Calculated properties

Experimentally, Co (P63/mmc) has a bulk modulus of 182 GPa. When Co (R-3m) is calculated with EAM (force field), the B_0 is 185 GPa.
We ran DFT-PBEsol on Hg6 Mg1 Te7 (R3m, no. 160) (+1.6% uniaxial strain along [0001]) and found that its E_strain is 1.386 meV/atom and its uniaxial stress (tension positive) is 0.819 GPa.
When LaNi2As2 (I4/mmm) is calculated with DFT-r2SCAN, the N(E_F) is 0.48 per eV per atom.
When PtTe2 on PtTeSe is calculated with r2SCAN+rVV10 (remark: unreliable, as it has next to no gap), the E_bind is 15.78 meV/Å², the d_int is 3.421 angstrom and the interface dipole barrier is -0.338 eV.
We ran DFT-HSE06 on Sr on Ag's site in AgZn2GaSe4 (I-42m) and found that its ε(0/+) − E_v is 1.82 eV and its E_c − ε(0/+) is 0.02 eV.
When SrAg(SeO3)2 (C2/c) is calculated with DFT-r2SCAN (remark: without LO-TO splitting), the highest optical phonon frequency at Γ is 857 1/cm.
When Si1 Te2 (R3, no. 146) is calculated with r2SCAN+rVV10, harmonic, the minimum optical phonon frequency at q = 0 (r2SCAN, imaginary given as negative) is 43 1/cm, the r2SCAN wavenumber of the highest optical mode at Γ excluding the non-analytical term is 381 1/cm, the softest cell-doubling zone-boundary phonon in r2SCAN (imaginary frequencies given as negative) is 19 1/cm, the maximum phonon frequency (r2SCAN) is 396 1/cm, the ⟨ω_ph⟩ (r2SCAN) is 169 1/cm and the upper edge divided by lower edge of the lowest-frequency gap in the r2SCAN phonon spectrum (set to 1 without a gap) is 1.29.
When As1 In1 Na2 Te4 (P2/m, no. 10) is calculated with DFT-HSE06, the computed min. direct gap is 0.85 eV, the bandgap calculated with spin–orbit coupling (SOC) is 0.37 eV and the computed smallest same-k valence-to-conduction gap with SOC is 0.72 eV.
When Au2 S3 Sn1 (Cc, no. 9) is calculated with DFT-PBEsol, the average volume per atom is 23 Å³/atom.
We ran r2SCAN+rVV10 on TaN (11-20) [P-62m]/trigonal Te (10-10) and found that its closest atomic contact across the interface is 2.99 angstrom.
When Ru8 W1 (I4/mmm, no. 139) is calculated with DFT-HSE06, the average volume per atom is 14 Å³/atom.
We ran r2SCAN+rVV10 shifted to the HSE06 gap on C10H10BCl3CuF4N2S2 (P-1) and found that its photon energy hν at the 1 per micron onset of direct absorption is 3.01 eV, its computed absorption onset energy minus bandgap is 0.01 eV, its photon energy hν at the 10 per micron onset of direct absorption is 3.03 eV, its α_dir(589 nm) is 0.00 per μm and its ideal solar cell efficiency for a 0.5 μm thick absorber with direct absorption only is 2.5 %.
When Os2OCl8 (C2/m) is calculated with r2SCAN+rVV10, the EFG V_zz (O) is 6.55 ×10²¹ V/m², the EFG asymmetry parameter η at the O site is 0.78, the absolute value of eQV_zz/h at the oxygen nucleus is 4.05 MHz and the highest pure quadrupole resonance frequency of oxygen is 1.11 MHz.
We ran DFT-r2SCAN on Lu1 Ni1 Sn4 (Cmmm, no. 65) and found that its single-crystal elastic constant C44 is 35.2 GPa, its single-crystal elastic constant C55 is 47.7 GPa and its single-crystal elastic constant C66 is 37.8 GPa.
When Ca2 Pa1 S6 Sc1 (P21/c, no. 14) is calculated with DFT-r2SCAN, the energy above hull (E_hull) is 11 meV/atom, the crystal binding energy relative to isolated atoms is 5.37 eV per atom, the density ρ is 3.91 g/cm3 and the energy of formation including the spin-orbit interaction is -2.149 eV per atom.
When Ga1 Mo4 S4 Se4 (F-43m, no. 216) is calculated with DFT-r2SCAN, the enthalpy of formation is -0.8 eV per atom.
We ran r2SCAN+rVV10 on In (101) bonded to Si2N2O (110) and found that its metal–substrate distance is 2.30 angstrom.
When ordered PbSe0.2S0.8 (I4/m, no. 87) is calculated with DFT-HSE06, the computed energy band gap is 0.8 eV.
When Al5 Fe2 Hf1 (I4/mmm, no. 139) is calculated with DFT-r2SCAN, the avg. Im ε_inter for λ from 800 to 2500 nm is 36.
When C6 Cd1 Cs2 Fe1 N6 (Fm-3m, no. 225) (at 8 GPa) is calculated with mBEEF, the computed energy band gap is 5.3 eV.
We ran DFT-r2SCAN on the (001) surface of LaPt2Cu3 (Cmmm) (ending in half a plane of LaCu2 over Pt2Cu) and found that its outward shift δz of outer La atoms with respect to mid-slab is -0.40 angstrom and its outward shift δz of outer Cu atoms with respect to mid-slab is -0.06 angstrom.
When Ba3(CN2)2 (P-3m1) is calculated with r2SCAN+rVV10, the density ρ is 3.59 g/cm3, the crystal binding energy relative to isolated atoms is 5.38 eV per atom and the DOS at E_F is 0.216 per eV per atom.
When Ca1 Ga1 Ge1 Sr1 (Amm2, no. 38) is calculated with DFT-r2SCAN, the resistivity–mean free path product along the worst axis is 206 ×10⁻¹⁶ Ω m².
We ran r2SCAN+rVV10 with HSE06 band edges on Pm-3m TiRu(110) on R-3m RbDyO2(10-14), fit 2 (remark: this method failed a lab check: a barrier's change between two metals on one substrate; 4f levels left out) and found that its n-SBH is 1.23 eV and its p-SBH is 3.81 eV.
When Hf3Zr4TaN8 (R-3m) is calculated with DFT-r2SCAN, the color coordinate L* is 96, the color coordinate a* is -1, the CIELAB b* (+ yellow, − blue) is 7 and the CIELAB chroma C* is 7.
When Bi1 Sc5 Te4 (Immm, no. 71) is calculated with BLYP, the DOS near E_F (about ±0.2 eV) is 0.877 states/eV per atom.
When Cr1 V3 (R-3m, no. 166) is calculated with DFT-r2SCAN, the largest sphere-integrated spin magnetisation is 1.71 Bohr magnetons.
When Cu2Mn3V(PO4)6 (P1) is calculated with r2SCAN+U, the largest sphere-integrated spin magnetisation is 3.28 Bohr magnetons.
We ran DFT-HSE06 on PbSi3CGe3 (Pmm2) (remark: doubtful) and found that its computed minimum vertical band gap is 0.623 eV.
Experimentally, Au1 Cd1 Cs1 S2 (phase not stated) has a band gap of 3.0 eV. We ran r2SCANh on Au1 Cd1 Cs1 S2 (Cmme, no. 67) and found that its computed energy band gap is 3.2 eV.
When C1 Mg1 N2 (R-3m, no. 166) is calculated with DFT-HSE06, the CBM effective mass is 0.86 m_0.
When Al2SnTe (I-42d) is calculated with r2SCAN+rVV10, the B_0 is 48 GPa.